DFT-HSE06 gives Bi2CsBr7 (space group P-1) an electronic permittivity of 4.22, a refractive index of 2.06, a birefringence of 0.071, a reflectance below the gap of 0.119 and an electronic polarisability of 44.3 Å³ per formula unit.
r2SCAN+SOC gives a neutral vacant palladium site (14-fold site) in In2Au2Pd3 (space group R-3m) (28-atom cell, from the pure elements) (remark: doubtful: it includes the strain energy of another functional's geometry) a formation energy of 1.09 eV.
DFT-r2SCAN predicts that BiAgLi2F6 (space group R3) has a nearest neighbours (Li–F) of 1.91 Å, a nearest neighbours (Bi–F) of 2.24 Å and a nearest neighbours (Ag–F) of 2.40 Å.
DFT-PBEsol gives Cu6Ge (space group R-3m) (at 2 GPa) a volume of 11.8 Å³/atom.
r2SCAN+rVV10 gives a-Si-B-Ca-Al-O (cation ratio Si:B:Ca:Al = 41:23:19:17) (remark: a learned potential made the glass) an electronic dielectric constant of 2.38 and a static dielectric constant of 5.78.
r2SCAN+rVV10 with HSE06 band edges gives hydrogen in an interstitial position in Zn5Te4S (space group Imm2) a transition level above valence band (+1/-1) of 0.95 eV and a transition level below conduction band (+1/-1) of 1.02 eV.
DFT-r2SCAN gives Gd2HfO5 (space group Cmcm) (at 600 K) a lattice thermal conductivity (a) of 4.7 W/(m K), a lattice thermal conductivity (b) of 3.3 W/(m K) and a lattice thermal conductivity (c) of 5.4 W/(m K).
DFT-HSE06 predicts that AgSrGe2O6 (space group C2/c) has a calculated band gap of 1.97 eV.
r2SCAN+rVV10 with HSE06 band edges predicts that the 1L-MoSSe (Se side down)/NbSe2 interface (remark: this method failed a lab check: a barrier's change between two contacts, against spectra) has an electron barrier of 1.73 eV and a hole barrier of 0.213 eV.
DFT-r2SCAN predicts that SrEuCN2Cl2 (space group Cm) has a magnetisation of 0.56 T.
r2SCAN+rVV10 gives U2CeCs3S6 (space group C2/m) a sizes of spin moments (with spin-orbit coupling, Ce) of 1.02 μB and a sizes of spin moments (with spin-orbit coupling, U) of 2.41 μB.
r2SCAN+U gives Sr2CuP2O8 (space group C2/m) an electrons per atom (filled shells, Cu 3d) of 9.2, a band centre from the valence band top (filled shells, Cu 3d) of -3.33 eV, an electrons per atom (filled shells, P 3p) of 1.0, a band centre from the valence band top (filled shells, P 3p) of -4.85 eV, an electrons per atom (filled shells, O 2p) of 5.1 and a band centre from the valence band top (filled shells, O 2p) of -2.66 eV.